GaAlN2 (No. 156)
functional: a search for surface states (r2SCAN)
calculated reach of empty surface states into the gap: 0.51 eV
calculated reach of filled surface states into the gap: 0.27 eV
calculated part of the gap that surface states fill: 0.78 eV